First-principles data

ZrW2O8 [P-3m1]
functional: r2SCAN+rVV10
formation energy from the elements: -2.65 eV/atom

HfMnNa₂Te₄ [P2/m]
functional: r2SCAN+rVV10
formation energy from the elements: -0.94 eV/atom

Na4UO5 [I4/m]
functional: r²SCAN
formation energy from the elements: -2.53 eV/atom
lab value: formation enthalpy -2.5465 eV/atom (298.15 K, solution calorimetry)

LaAgTa2O7 [I-4m2]
functional: r²SCAN
formation energy from the elements: -2.88 eV/atom

CuPI₅ [P-1]
functional: r2SCAN+rVV10
formation energy from the elements: -0.08 eV/atom

Ni₇Re [Fm-3m]
functional: r²SCAN
formation energy from the elements: 0.10 eV/atom

Mo₂NbS₄Se₂ [P3m1]
functional: MACE-MPA-0 (machine-learned potential)
remark: doubtful: it includes the strain energy of another functional's geometry
formation energy from the elements: -0.82 eV/atom

MnGe₄ [Im-3m]
functional: r²SCAN
formation energy from the elements: 0.23 eV/atom